monazite-type lanthanum arsenate was studied in r2SCAN, where its unit cell volume equals 333.6 Å³, its number of formula units Z equals 4 and its volume per atom equals 13.90 Å³.